First-principles data

monoclinic HfO2 (space group P21/c), interstitial N next to interstitial N by HSE06 hybrid DFT => metastable (2+/1+) double donor level above the valence band 2.54 eV, metastable (2+/1+) double donor level below the conduction band 3.14 eV, metastable (1+/0) donor level above the valence band 1.26 eV, metastable donor ionization energy (1+/0) 4.43 eV, metastable (2-/3-) triple acceptor level above the valence band 4.24 eV, metastable (2-/3-) triple acceptor level below the conduction band 1.44 eV